First-principles data

orthorhombic AgInSnS4 (Imma) by AMSET without the carriers' screening of phonons (r2SCAN's bands fitted to HSE06's, with spin-orbit coupling) => Fröhlich scattering fraction for holes in the impurity-free crystal at 600 K 91 %, ratio of the maximum p-type power factor along the best axis to the worst-axis power factor at the same carrier concentration (AMSET, 600 K) 1.6, maximum p-type power factor along the best axis at 600 K from AMSET 19.8 μW/(cm K²), p-type conductivity at p = 10¹⁹ cm⁻³ and 600 K (AMSET) 7 S/cm, hole drift mobility μ computed using AMSET at a carrier density of 10¹⁹ cm⁻³ and 600 K 4 cm2/V·s
hexagonal KNbSe2 (P63/mmc) by AMSET without the carriers' screening of phonons (r2SCAN's bands fitted to HSE06's, with spin-orbit coupling) => Fröhlich scattering fraction for holes in the impurity-free crystal at 600 K 93 %, ratio of the maximum p-type power factor along the best axis to the worst-axis power factor at the same carrier concentration (AMSET, 600 K) 7.0, maximum p-type power factor along the best axis at 600 K from AMSET 39.1 μW/(cm K²), p-type conductivity at p = 10¹⁹ cm⁻³ and 600 K (AMSET) 77 S/cm, hole drift mobility μ computed using AMSET at a carrier density of 10¹⁹ cm⁻³ and 600 K 48 cm2/V·s